Q: What does r2SCAN shifted to the HSE06 gap give for Na4H3Cl [R-3m]?
A: The refractive index n (λ → ∞) is 1.64, the high-frequency relative permittivity is 2.69, the real part of the complex refractive index at 589 nm is 1.68, the zero-frequency electronic birefringence Δn(0) is 0.008, the birefringence (λ = 589 nm) is 0.012 and the reciprocal dispersive power is 22.

Q: What does r2SCAN+U shifted to the HSE06 gap give for Bi2CoTiO6 [#146]?
A: The refractive index n (λ → ∞) is 2.44, the high-frequency relative permittivity is 5.95, the real part of the complex refractive index at 589 nm is 2.56, the zero-frequency electronic birefringence Δn(0) is 0.101, the birefringence (λ = 589 nm) is 0.127 and the reciprocal dispersive power is 16.

Q: What does r2SCAN+rVV10 shifted to the HSE06 gap give for BaH2S8 [#2]?
A: The refractive index n (λ → ∞) is 2.22, the high-frequency relative permittivity is 4.91, the real part of the complex refractive index at 589 nm is 2.33, the zero-frequency electronic birefringence Δn(0) is 0.392, the birefringence (λ = 589 nm) is 0.482 and the reciprocal dispersive power is 13.

Task: estimate the r2SCAN+rVV10 shifted to the HSE06 gap result for Rb2Ge3Br8 [#12].
Answer: refractive index n (λ → ∞) 2.06, high-frequency relative permittivity 4.25, real part of the complex refractive index at 589 nm 2.16, zero-frequency electronic birefringence Δn(0) 0.051, birefringence (λ = 589 nm) 0.067 and reciprocal dispersive power 14

Task: estimate the r2SCAN shifted to the HSE06 gap result for SrV3O9 [#20].
Answer: refractive index n (λ → ∞) 2.19, high-frequency relative permittivity 4.80, zero-frequency electronic birefringence Δn(0) 0.717, birefringence (λ = 589 nm) 1.392, E_onset (direct absorption, α = 1/μm) 1.61 eV and calculated absorption onset relative to the band gap 0.06 eV

Task: estimate the r2SCAN+rVV10 shifted to the HSE06 gap result for K2BaCdAs2 [#26].
Answer: refractive index n (λ → ∞) 2.96, high-frequency relative permittivity 8.78, real part of the complex refractive index at 589 nm 3.49, zero-frequency electronic birefringence Δn(0) 0.149, birefringence (λ = 589 nm) 0.398 and E_onset (direct absorption, α = 1/μm) 0.91 eV

Q: What does r2SCAN shifted to the HSE06 gap give for CaGaO2Br [#12]?
A: The refractive index n (λ → ∞) is 1.84, the high-frequency relative permittivity is 3.39, the real part of the complex refractive index at 589 nm is 1.87, the zero-frequency electronic birefringence Δn(0) is 0.042, the birefringence (λ = 589 nm) is 0.043 and the reciprocal dispersive power is 39.

Task: estimate the r2SCAN shifted to the HSE06 gap result for NaAcBe2H8 [#147].
Answer: refractive index n (λ → ∞) 1.82, high-frequency relative permittivity 3.30, real part of the complex refractive index at 589 nm 1.86, zero-frequency electronic birefringence Δn(0) 0.016, birefringence (λ = 589 nm) 0.022 and reciprocal dispersive power 25

Task: estimate the r2SCAN+rVV10 shifted to the HSE06 gap result for SrCd3Br8 [#166].
Answer: refractive index n (λ → ∞) 1.93, high-frequency relative permittivity 3.71, real part of the complex refractive index at 589 nm 1.98, zero-frequency electronic birefringence Δn(0) 0.028, birefringence (λ = 589 nm) 0.029 and reciprocal dispersive power 26

Task: estimate the r2SCAN+rVV10 shifted to the HSE06 gap result for C16H12K2O6 [#14].
Answer: refractive index n (λ → ∞) 1.73, high-frequency relative permittivity 2.98, real part of the complex refractive index at 589 nm 1.77, zero-frequency electronic birefringence Δn(0) 0.270, birefringence (λ = 589 nm) 0.309 and reciprocal dispersive power 22

Task: estimate the r2SCAN+rVV10 shifted to the HSE06 gap result for ZnSiF6·6H2O [#148].
Answer: refractive index n (λ → ∞) 1.41, high-frequency relative permittivity 1.98, real part of the complex refractive index at 589 nm 1.41, zero-frequency electronic birefringence Δn(0) 0.010, birefringence (λ = 589 nm) 0.010 and reciprocal dispersive power 110
In the lab, it shows a refractive index of 1.3824.

Q: What does r2SCAN shifted to the HSE06 gap give for CaBiTaO6 [#163]?
A: The refractive index n (λ → ∞) is 2.08, the high-frequency relative permittivity is 4.34, the real part of the complex refractive index at 589 nm is 2.17, the zero-frequency electronic birefringence Δn(0) is 0.234, the birefringence (λ = 589 nm) is 0.281 and the reciprocal dispersive power is 16.